DFT results

Crystal; Space group; Theory; Average sound velocity vm [km/s]; Maximum sound velocity over all directions [km/s]; Speed of the slowest acoustic mode in its slowest direction [km/s]; Acoustic impedance Z (polycrystal) [MRayl]; Minimum lattice thermal conductivity at 300 K (Cahill model) [W/m·K]
ZnBeTe₂ (zinc beryllium telluride); No. 122; r2SCAN meta-GGA; 2.72; 4.53; 2.05; 23.0; 0.56